At the r²SCAN+rVV10 level, BeZnTe2 (space group I-42d) shows a shear modulus of 33 GPa and a Young's modulus of 83 GPa.
At the r²SCAN+rVV10 level, Cs2CeCl6 (dicesium cerium hexachloride) (space group P-3m1) shows a shear modulus of 9.3 GPa, a Young's modulus of 23.9 GPa, a Poisson ratio of 0.28, a density of 3.60 g/cm³, a hydrostatic bulk modulus of 17.8 GPa and a universal anisotropy index of 0.07.
According to r2SCAN, Al4HfSc5 (space group P4/mmm) has a shear modulus of 41.2 GPa, a Young's modulus of 106 GPa, a Poisson ratio of 0.28, a density of 4.24 g/cm³, a hydrostatic bulk modulus of 81.6 GPa and a universal anisotropy index of 10.
At the r²SCAN+rVV10 level, AuPS2 (space group Cm) shows a shear modulus of 21.2 GPa, a Young's modulus of 53.2 GPa, a Poisson ratio of 0.26, a density of 5.60 g/cm³, a hydrostatic bulk modulus of 28.7 GPa and a universal anisotropy index of 3.5.
At the r2SCAN level, Ag4Mg4Y3 (space group Immm) shows a shear modulus of 14.0 GPa, a Young's modulus of 39.1 GPa, a Poisson ratio of 0.39, a density of 5.21 g/cm³, a hydrostatic bulk modulus of 58.7 GPa and a universal anisotropy index of 3.3.
According to r²SCAN+rVV10, Cd5Hg5Te2S8 (space group P21) has a shear modulus of 14 GPa and a Young's modulus of 39 GPa.
At the r²SCAN+rVV10 level, Nd2BaS4 (space group Pnma) shows a shear modulus of 27.7 GPa, a Young's modulus of 69.3 GPa, a Poisson ratio of 0.25, a density of 4.92 g/cm³, a hydrostatic bulk modulus of 38.9 GPa and a universal anisotropy index of 1.3. When it is measured, the density is 4.83 g/cm³ (CaFe2O4 type, X-ray density).
According to r²SCAN+rVV10, Y8SiAs3Te4 (space group R-3m) has a shear modulus of 47.3 GPa, a Young's modulus of 117 GPa, a Poisson ratio of 0.23, a density of 5.72 g/cm³, a hydrostatic bulk modulus of 73.1 GPa and a universal anisotropy index of 0.86.
According to r2SCAN, La4Mg3Ni2 (space group P2/m) has a shear modulus of 13.7 GPa, a Young's modulus of 36.6 GPa, a Poisson ratio of 0.33, a density of 5.08 g/cm³, a hydrostatic bulk modulus of 36.1 GPa and a universal anisotropy index of 2.0.
At the r2SCAN level, Ga4Pd3TiY2 (space group P-4m2) shows a shear modulus of 22.9 GPa, a Young's modulus of 64.2 GPa, a Poisson ratio of 0.40, a density of 7.36 g/cm³, a hydrostatic bulk modulus of 111 GPa and a universal anisotropy index of 2.1.
At the r2SCAN level, Al3CuZr12 (space group P4/mmm) shows a shear modulus of 48.5 GPa, a Young's modulus of 125 GPa, a Poisson ratio of 0.29, a density of 6.21 g/cm³, a hydrostatic bulk modulus of 101 GPa and a universal anisotropy index of 0.36.
At the r2SCAN level, FeRhIrGe (space group I-4m2) shows a shear modulus of 76 GPa and a Young's modulus of 206 GPa.
According to r²SCAN+rVV10, In2Ag2TeS3 (space group C2) has a shear modulus of 13 GPa and a Young's modulus of 37 GPa.
According to r2SCAN, Remeika phase Sn13Co4Nd3 (space group Pm-3n) has a shear modulus of 48.3 GPa, a Young's modulus of 123 GPa, a Poisson ratio of 0.27, a density of 8.36 g/cm³, a hydrostatic bulk modulus of 87.9 GPa and a universal anisotropy index of 0.02.
According to r2SCAN, ScCrMn (space group Amm2) has a shear modulus of 43 GPa and a Young's modulus of 106 GPa.
At the r2SCAN level, AuSc2Si (space group Amm2) shows a shear modulus of 55.6 GPa, a Young's modulus of 142 GPa, a Poisson ratio of 0.27, a density of 6.68 g/cm³, a hydrostatic bulk modulus of 102 GPa and a universal anisotropy index of 0.73.